r2SCAN run on cubic Ni₆Sn₂B (#225) finished: shear modulus = 52.6 GPa, Young's modulus = 144 GPa, Poisson ratio = 0.37, density = 9.27 g/cm³, hydrostatic bulk modulus = 184 GPa, universal anisotropy index = 0.00
r2SCAN run on Cu3Tl2Sn (P6/mmm) finished: shear modulus = 16 GPa, Young's modulus = 44 GPa
r2SCAN run on monoclinic ordered Sc₂Se₀.₅S₂.₅ (#12) finished: shear modulus = 34.7 GPa, Young's modulus = 86.5 GPa, Poisson ratio = 0.25, density = 3.14 g/cm³, hydrostatic bulk modulus = 52.8 GPa, universal anisotropy index = 0.86
r2SCAN run on cubic ordered Cu₂In₀.₅Ga₀.₅ (#216) finished: shear modulus = 50.0 GPa, Young's modulus = 132 GPa, Poisson ratio = 0.32, density = 8.78 g/cm³, hydrostatic bulk modulus = 122 GPa, universal anisotropy index = 0.14
r2SCAN run on K4NaNp3O12 (Im-3m) finished: shear modulus = 42.6 GPa, Young's modulus = 109 GPa, Poisson ratio = 0.28, density = 5.74 g/cm³, hydrostatic bulk modulus = 82.0 GPa, universal anisotropy index = 0.75
r2SCAN run on tetragonal Zr₄FeCu₃ (#123) finished: shear modulus = 37.0 GPa, Young's modulus = 101 GPa, Poisson ratio = 0.36, density = 7.39 g/cm³, hydrostatic bulk modulus = 123 GPa, universal anisotropy index = 0.04
r2SCAN run on CaGa2SnO6 (R-3) finished: shear modulus = 62.4 GPa, Young's modulus = 160 GPa, Poisson ratio = 0.28, density = 5.06 g/cm³, hydrostatic bulk modulus = 111 GPa, universal anisotropy index = 1.5
r2SCAN run on tetragonal ScRu₂Ga (#123) finished: shear modulus = 79.4 GPa, Young's modulus = 208 GPa, Poisson ratio = 0.31, density = 8.92 g/cm³, hydrostatic bulk modulus = 184 GPa, universal anisotropy index = 0.06